AlPt$_2$TiLa (space group I-4m2)
functional: DFT-PBEsol
volume of the unit cell (Z = 2): 196.0 Å³

HgCd$_3$Se$_4$ (space group P3m1)
functional: Stillinger-Weber (force field)
volume of the unit cell: 222.4 Å³
number of formula units Z: 1

Ir$_4$SbAs$_3$S$_4$ (space group R3)
functional: DFT-HSE06
volume of the unit cell (hexagonal axes, Z = 3): 600.9 Å³

Sn$_2$H$_4$O$_2$SSe (space group Pc)
functional: r2SCAN+rVV10
volume of the unit cell (Z = 2): 322.2 Å³

HfSiAs (space group P4/nmm)
functional: DFT-r2SCAN
volume of the unit cell (6 atoms): 106.0 Å³
volume per atom: 17.67 Å³

CrN$_3$H$_6$ (space group P6$_3$/m)
functional: r2SCAN+rVV10
volume of the unit cell: 172.2 Å³
number of formula units Z: 2

niobium mononitride (NbN) (space group P6$_3$mc)
functional: optB88-vdW
volume of the unit cell (4 atoms): 53.22 Å³

Bi$_2$SbTe$_3$ (space group P-3m1)
functional: rev-vdW-DF2
volume of the unit cell: 408.6 Å³
number of formula units Z: 2
volume per atom: 34.05 Å³

In$_2$Ag$_3$Ba$_2$ (space group Cmcm)
functional: DFT-r2SCAN
volume of the unit cell (28 atoms): 808.4 Å³
volume per atom: 28.87 Å³

CsRb2ZnF6 (space group P21/c)
functional: DFT-r2SCAN
volume of the unit cell: 389.2 Å³
number of formula units Z: 2

FeMn$_2$Mo$_3$W$_3$Nb$_3$ (space group Imm2)
functional: SevenNet-0 (machine-learned potential)
volume of the unit cell: 368.4 Å³
number of formula units Z: 2

Cu$_2$Mg$_2$Ba (space group I4/mmm)
functional: DFT-HSE06
volume of the unit cell (10 atoms): 245.3 Å³